First-principles data

With r2SCAN+rVV10, we obtain for NaTlNpS₃ (P2₁/m) a magnitude of the spin contribution to the neptunium magnetic moment in the presence of SOC of 2.73 μB.
Calculations on Sr₂TiIrO₆ (Fm-3m) with DFT (r2SCAN) yield a compression modulus of 196 GPa.
With DFT (r2SCAN), we obtain for ScZr3 (Pmm2) a R(450 nm) of 59 %, a R(550 nm) of 61 %, a R(633 nm) of 59 % and a R(650 nm) of 58 %.
With r2SCAN+rVV10 with HSE06 band edges, we obtain for Na₂HgO₂(001) [I4/mmm] on a Sc₄C₃(100) [I-43d] substrate a valence band lineup (film measured from the substrate) of -0.942 eV and a conduction band lineup (film measured from the substrate) of 0.880 eV.
Calculations on the O_{I} defect in La₂GeI₂ (R-3m) with r2SCAN+rVV10 with HSE06 band edges yield a transition level ε(0/-) measured from the VBM of 0.05 eV and a transition level ε(0/-) measured down from the CBM of 0.65 eV.
Calculations on K₂BiInBr₆ (R3) with r2SCAN+rVV10 shifted to the HSE06 gap yield a RI (long-wavelength limit) of 2.11, an electronic dielectric constant of 4.45, a refractive index n (λ = 589 nm) of 2.41, a long-wavelength Δn of 0.008, a birefringence at 589 nm of 0.052 and an optical absorption edge at 1 μm⁻¹ (direct transitions only) of 2.23 eV.
With DFT (r2SCAN), we obtain for Al₈Ta₆O₂₇F (P1) a N_v at 300 K of 6.3e+20 cm⁻³, an E(VB) − E(VB−1) in the spin channel of the valence-band maximum of 0.00 eV and a magnitude of the VBM offset between spin channels of 0.04 eV.
Calculations on N on Si's site in Ba2AgSi3 (Fddd) (site 16f at 0.12 0.47 0.12) with r2SCAN with HSE06 band edges yield a transition level ε(+/0) measured from the VBM of 0.16 eV and a transition level ε(+/0) measured down from the CBM of 0.01 eV.
With r2SCAN+rVV10, we obtain for Cs₂LiAlAs₂ (Pmmn) a total magnetic moment per atom of 0.00 μB/atom.
Calculations on thoreaulite (SnTa₂O₆) (at 300 K) with DFT (r2SCAN) yield a third-order anharmonic force in classically sampled thermal configurations as a percent of the harmonic force of 15, a Γ_4ph as a percentage of Γ_total for heat-carrying phonons of 17 and a tunnelling contribution as a percentage of thermal conductivity of 15.
Calculations on Mg₂LaAs₂ (P-3m1) with SOGGA yield a formation energy per atom of -0.90 eV/atom.
With r2SCAN+rVV10, we obtain for Rb₂SeS₂ (Cmc2₁) a formation energy relative to the convex hull of 0.0 meV/atom, a cohesive energy E_c of 3.08 eV/atom and a calculated density of 3.46 g cm⁻³.
Calculations on BaCa3Ge4O12 (Pm) (-1.2% biaxial strain in the (100) plane) with DFT (r2SCAN) yield a calculated electronic band gap of 2.02 eV.
With r2SCAN+U, we obtain for inverse spinel NiFe₂O₄ (Imma) an energy gain of the lowest magnetic state found (collinear or noncollinear) over the trial's own order of 0.0 meV per magnetic atom, a stabilisation energy of non-collinear magnetic order at fixed crystal structure of 0.0 meV per magnetic atom, an E(lowest collinear) − E(noncollinear) of 0.0 meV per magnetic atom, a noncoplanar stabilization energy relative to the most stable coplanar or collinear spin configuration of 0.0 meV per magnetic atom, an energy gain of the most stable spin configuration, collinear or otherwise, over ferromagnetic alignment of 207 meV per magnetic atom and a magnetisation μ₀M with spins free to rotate of 0.32 T.
With DFT (r2SCAN), we obtain for ZrAsSe (Immm) a (ρλ)_max (worst transport axis) of 335 ×10⁻¹⁶ Ω m².
With DFT (r2SCAN), we obtain for a random alloy of V0.5Ti0.5B2 (P6/mmm) a ΔE_mix of 8.3 meV/atom, a solid-solution interaction parameter W of 0.100 eV per shared site, a calculated density of 4.84 g cm⁻³ and a relative volume of mixing ΔV_mix/V_Vegard of -0.1 %.